Calculated properties

ZnGeAs2(101)/ZnGeP2(101), lattice match 2 | r²SCAN+rVV10 (remark: not checked against measurements) | valence band offset (ZnGeAs2 relative to ZnGeP2) 0.42 eV | conduction band offset (ZnGeAs2 relative to ZnGeP2) -0.38 eV
MgO2H2(0001)/cubic HfO2(111) | r²SCAN+rVV10 with HSE06 band edges | valence band offset (MgO2H2 relative to HfO2) 1.76 eV | conduction band offset (MgO2H2 relative to HfO2) 2.87 eV